formula, space group, case, theory, remark, result
LiSi2N3 (201) surface, Cc, -, r2SCAN meta-GGA, may be polar, surface energy 2.52 J/m2
NbRhGa, P-62m, -, r2SCAN meta-GGA, -, mean Bader charge (Nb) 1.10 e; mean Bader charge (Rh) -1.06 e; mean Bader charge (Ga) -0.04 e
TiTa5Ir2, P-4m2, -, PBEsol + spin-orbit coupling, -, plasma energy (a) 3.6 eV; plasma energy (c) 3.9 eV
SrBON, P21/c, -, r2SCAN meta-GGA, without LO-TO splitting, top optical phonon 1271 cm-1
Mg14ZnGa, Amm2, -, r2SCAN meta-GGA, -, nearest neighbours (Mg–Zn) 2.96 Å; nearest neighbours (Mg–Ga) 2.97 Å; nearest neighbours (Mg–Mg) 3.04 Å
LaCrS3, Pnma, -, r2SCAN meta-GGA, -, "rms displacement at 298 K (S, a) 0.080 Å; rms displacement at 298 K (S, b) 0.077 Å; rms displacement at 298 K (S, c) 0.079 Å"
Na2CeNpCl8, P-1, -, r²SCAN+U, -, energy above hull 61 meV/atom; density 3.29 g/cm³
Mn7Ge, Fm-3m, -, r2SCAN meta-GGA, -, lattice constant a 7.861 Å; density 6.251 g/cm³; mean distance to the nearest neighbour 2.779 Å
SnPb3CGe3, P3m1, -, r2SCAN meta-GGA, -, volume 27.5 Å³/atom
InAl4Sb5, I-4m2, -, r²SCAN+D3(BJ), -, volume 30.1 Å³/atom
zinc molybdate, C2/c, holes, r²SCAN + spin-orbit coupling, -, Seebeck coefficient at 900 K (doping 1e+18 per cm³) 833 μV/K; Seebeck coefficient at 900 K (doping 1e+19 per cm³) 634 μV/K; Seebeck coefficient at 900 K (doping 1e+20 per cm³) 437 μV/K; Seebeck coefficient at 900 K (doping 1e+21 per cm³) 245 μV/K
Pt3Cd, Pm-3m, -, r2SCAN meta-GGA, "metallic, and in good metals electrons carry most of the heat", electronic thermal conductivity by Wiedemann Franz at 300 K 57 W/(m K); bulk over shear modulus 3.80; longitudinal sound speed 3.97 km/s; transverse sound speed 1.75 km/s; mean sound speed 1.98 km/s; Debye temperature 233 K; minimum lattice thermal conductivity 0.65 W/(m K)
SrZr3N4, R-3m, -, r2SCAN meta-GGA, -, reflectance (450 nm) 14 %; reflectance (550 nm) 26 %; reflectance (633 nm) 74 %; reflectance (650 nm) 76 %
YSc12Zr5, C2/m, -, r2SCAN meta-GGA, -, resistivity times mean free path along worst axis 86.7 ×10⁻¹⁶ Ω m²; spin polarisation of current 1 %
Ca5FeSi6O18, P-1, -, r²SCAN+U, -, energy above hull 1 meV/atom; density 3.07 g/cm³
GdZnPO, R-3m, 300 K, r2SCAN meta-GGA, -, frequency below which heat is carried (50%) 51 cm-1; frequency below which heat is carried (90%) 116 cm-1
Sc5Ir4Sn, P4/mmm, -, r2SCAN meta-GGA, -, states at the Fermi level 0.24 per eV per atom
RaRu2Xe5F22, Fmmm, -, r2SCAN meta-GGA, -, mean Bader charge (Ra) 1.85 e; mean Bader charge (Ru) 2.54 e; mean Bader charge (Xe) 1.26 e; mean Bader charge (F) -0.60 e
Y3Ga4Al2, C2/m, -, r2SCAN meta-GGA, -, nearest neighbours (Ga–Al) 2.44 Å; nearest neighbours (Ga–Ga) 2.44 Å; nearest neighbours (Y–Ga) 3.14 Å
PtPd2, Cmcm, -4.5% uniaxial deformation along [001], r2SCAN meta-GGA, -, lowest optical phonon at the zone centre (negative if imaginary) 86.03 cm⁻¹
CaAgF4, I4/mcm, -, HSE06 hybrid DFT, -, energy of formation -2.64 eV/atom
MnSi2Bi, C2/m, -, r²SCAN+rVV10, -, largest atomic moment 1.60 μB; magnetisation 0.00 T; size of the spin polarisation at Fermi level 0.00 %
NbTaMo4, Cmmm, -, PET-MAD-S 1.6 (machine-learned potential), -, volume 16.4 Å³/atom
RbAg5S3, P-62c, -, r²SCAN shifted to the HSE06 gap, -, refractive index at long wavelengths 2.51; electronic permittivity 6.31; refractive index at 589 nm 2.90; birefringence at long wavelengths 0.084; birefringence at 589 nm 0.027; onset of direct absorption at 1 per μm 2.02 eV
Mn3CoSi4, R3, native silicon interstitial, r2SCAN meta-GGA, with the framework broken, binding energy of one added Si atom -2.48 eV
K2RuOF4, Pbam, -, HSE06 hybrid DFT, -, sizes of the largest moments within atomic spheres (Ru) 0.86 μB
CoTiWO6, P-31c, -, r²SCAN+U, -, volume 10.9 Å³/atom
SrIrAs, P213, -, r2SCAN meta-GGA, -, "electrons per atom (filled shells, Ir 5d) 8.3; band centre from the Fermi level (filled shells, Ir 5d) -2.51 eV; electrons per atom (filled shells, As 4s) 1.7; band centre from the Fermi level (filled shells, As 4s) -11.84 eV; electrons per atom (filled shells, As 4p) 3.9; band centre from the Fermi level (filled shells, As 4p) -4.04 eV"
La3Ga4Sn2, C2/m, -, r2SCAN meta-GGA, -, shear modulus 47.3 GPa; Young's modulus 114 GPa; Poisson ratio 0.20; density 6.65 g/cm³; hydrostatic bulk modulus 62.3 GPa; universal anisotropy index 0.76
Heusler HoPd2Sn, -, -, r2SCAN meta-GGA, -, states at the Fermi level 0.45 per eV per atom
BaNiGe, Pnma, "Ba 3d core level, reference: barium, in space group 229", r2SCAN meta-GGA, -, binding energy from the Fermi level 779.90 eV; binding energy shift -0.60 eV; initial state part of the shift -0.97 eV; screening part of the shift 0.37 eV
BaAu4Ge2, C2/m, -, r2SCAN meta-GGA, -, nearest neighbours (Au–Ge) 2.59 Å; nearest neighbours (Ba–Au) 3.29 Å